First-principles data

When O2 Si1 (P6₂22) is calculated with MACE-MPA-0 (machine-learned potential), the cell volume (Z = 3) is 125.9 Å³.
We ran r2SCAN on In1 O1 (Pm-3m) and found that its unit cell volume (2 atoms) is 27.52 Å³.
We ran rev-vdW-DF2 on zircon-type ErVO₄ and found that its conventional cell volume is 313.7 Å³ and its number of atoms in the cell is 24.
When Ti4MoAl (P4/mmm) is calculated with HSE06, the unit cell volume is 97.57 Å³, the number of atoms in the cell is 6 and the volume per atom is 16.26 Å³.
We ran PBEsol on SrCaIr4Ge4 (Cmmm) and found that its volume of the conventional unit cell is 362.2 Å³ and its number of atoms in the cell is 20.
We ran r²SCAN+rVV10 on As1 Nb1 S5 (C2/m) and found that its cell volume V is 602.8 Å³ and its number of formula units Z is 4.
When Mg5 Zn1 (Cm) is calculated with r2SCAN, the cell volume V is 250.0 Å³ and the number of atoms in the cell is 12.
When Co1 Pd1 Pt1 (P3m1) is calculated with PBEsol, the cell volume is 40.72 Å³ and the number of formula units Z is 1.
When In1 N3 Sc2 (Immm) is calculated with r2SCAN, the volume of the conventional unit cell (12 atoms) is 142.6 Å³ and the volume per atom is 11.88 Å³.
When Mn4Fe6O15 (C2/c) is calculated with HSE06, the conventional cell volume (100 atoms) is 1007 Å³.
When Pb2TiSnO6 (Pmm2) is calculated with PBEsol, the unit cell volume is 131.1 Å³ and the number of formula units Z is 1.
When As3 Ga1 In2 Te2 Zn2 (C2) is calculated with r²SCAN+rVV10, the cell volume V (20 atoms) is 539.4 Å³ and the volume per atom is 26.97 Å³.
We ran r²SCAN+rVV10 on Ca3 S3 Se2 Sn2 (I4/mmm) and found that its cell volume (20 atoms) is 493.4 Å³ and its volume per atom is 24.67 Å³.
When cuprostibite (Cu₂Sb) is calculated with PBEsol, the cell volume V (Z = 2) is 94.92 Å³.
When Cs1 F6 K1 Pd1 (F-43m) is calculated with PBE, the unit cell volume is 722.3 Å³, the number of atoms in the cell is 36 and the volume per atom is 20.06 Å³.
When Ag1 C2 K1 N2 (C2/m) is calculated with LDA (remark: doubtful: it relaxed to a cell whose proportions differ from the given one's by over 8%), the cell volume is 240.4 Å³, the number of atoms in the cell is 12 and the volume per atom is 20.03 Å³.
When Mo2 S5 Se3 Ta2 (Pm) is calculated with PBE+D3(BJ), the conventional cell volume is 228.3 Å³ and the number of formula units Z is 1.
We ran PBEsol on Cd4 S1 Te3 (Pmn2₁) and found that its unit cell volume is 504.5 Å³ and its number of formula units Z is 2.
When LaNi3ZnAl (P2/m) is calculated with r2SCAN, the unit-cell volume (Z = 1) is 93.12 Å³.
We ran PBEsol on ordered LaNiAs₀.₅Sb₀.₂₅P₀.₂₅ (Imm2) and found that its volume of the unit cell is 487.3 Å³ and its number of atoms in the cell is 24.
We ran rev-vdW-DF2 on ε-InSe and found that its volume of the conventional unit cell (8 atoms) is 239.0 Å³.
We ran PET-OMAD-S (machine-learned potential) on Cu1 Pb4 S4 Se4 (R3m) and found that its unit cell volume (hexagonal axes) is 998.4 Å³ and its number of atoms in the cell is 39.
When V (Im-3m) is calculated with WC, the cell volume is 26.27 Å³ and the number of atoms in the cell is 2.
We ran r2SCAN on LaPtAl (P-6m2) and found that its cell volume V is 70.14 Å³, its number of atoms in the cell is 3 and its volume per atom is 23.38 Å³.
When Al1 Ti1 (P-6m2) is calculated with MEAM (force field), the unit cell volume is 33.53 Å³, the number of atoms in the cell is 2 and the volume per atom is 16.77 Å³.
We ran HSE06 on ordered Na₀.₈₇₅Li₀.₁₂₅CaAs (F-43m) and found that its unit-cell volume is 2625 Å³, its number of atoms in the cell is 96 and its volume per atom is 27.34 Å³.
We ran GFN1-xTB (tight binding) on hexagonal close-packed Ru and found that its volume of the unit cell is 28.12 Å³ and its number of atoms in the cell is 2.
We ran r2SCAN on Ca1 P10 Si7 (P1) and found that its cell volume (18 atoms) is 364.1 Å³ and its volume per atom is 20.23 Å³.
When Al3 Bi1 Te6 (C2) is calculated with r²SCAN+rVV10, the unit-cell volume is 1372 Å³ and the number of atoms in the cell is 40.
We ran PBE on Ag3 Cs1 O2 (P-3m1) and found that its unit cell volume is 166.3 Å³ and its number of formula units Z is 1.
We ran vdW-DF3-opt1 on Ba2SrPbSe4 (P2/m) and found that its unit-cell volume (8 atoms) is 258.4 Å³ and its volume per atom is 32.30 Å³.
We ran rev-vdW-DF2 on Ti2S2TeSe (Pmc21) and found that its cell volume is 263.0 Å³, its number of formula units Z is 2 and its volume per atom is 21.91 Å³.